Task: estimate the revPBE0 result for TlHgRhI6 in P312.
Answer: unit cell volume 384.7 Å³ and number of formula units Z 1

Task: estimate the DFT (r2SCAN) result for WPd7 in I4/mmm.
Answer: unit cell volume (16 atoms) 239.5 Å³

Q: What does HSEsol give for chalcopyrite BeSiSb2?
A: The unit cell volume is 381.4 Å³ and the number of atoms in the cell is 16.

Task: estimate the DFT (r2SCAN) result for Mg2Fe3GeSi2N8 in P1.
Answer: unit cell volume (Z = 1) 176.5 Å³

Task: estimate the DFT (r2SCAN) result for In2O in Pn-3m.
Answer: unit cell volume 127.5 Å³ and number of atoms in the cell 6

Task: estimate the MACE-MPA-0 (machine-learned potential) result for MgIr6Ga6 in P6/mmm.
Answer: unit cell volume (13 atoms) 209.8 Å³ and volume per atom 16.14 Å³

Q: What does r²SCAN+rVV10 give for K2NaGaP2 in Ibam?
A: The unit cell volume (24 atoms) is 597.6 Å³ and the volume per atom is 24.90 Å³.

Task: estimate the DFT-PBEsol result for Cr6N in P-31m.
Answer: unit cell volume (Z = 1) 73.75 Å³